FrRbSb3 [Fmmm]
functional: r2SCAN+rVV10
Vzz(Fr): 13.7 ×10²¹ V/m²
EFG asymmetry (Fr): 0.13
Vzz(Rb): 1.77 ×10²¹ V/m²
EFG asymmetry (Rb): 0.78
Rb quadrupolar coupling magnitude: 5.71 MHz
Rb NQR frequency ν_NQR (highest line): 3.13 MHz

CaZnIn5 [P4/mmm]
functional: r2SCAN meta-GGA
Vzz(Ca): 0.24 ×10²¹ V/m²
EFG asymmetry (Ca): 0.00
Ca quadrupolar coupling magnitude: 0.237 MHz
Ca NQR frequency ν_NQR (highest line): 0.051 MHz
Vzz(Zn): 0.14 ×10²¹ V/m²
EFG asymmetry (Zn): 0.00

Bi3La2Ca4O2 [I4/mmm]
functional: r2SCAN+rVV10
Vzz(Ca): -2.68 ×10²¹ V/m²
EFG asymmetry (Ca): 0.44
Ca quadrupolar coupling magnitude: 2.65 MHz
Ca NQR frequency ν_NQR (highest line): 0.556 MHz
Vzz(La): -11.6 ×10²¹ V/m²
EFG asymmetry (La): 0.00

NpSc2Na2S6 [C2/m]
functional: r2SCAN meta-GGA
Vzz(Na): -0.27 ×10²¹ V/m²
EFG asymmetry (Na): 0.15
Na quadrupolar coupling magnitude: 0.680 MHz
Na NQR frequency ν_NQR (highest line): 0.341 MHz
Vzz(Sc): 0.61 ×10²¹ V/m²
EFG asymmetry (Sc): 0.42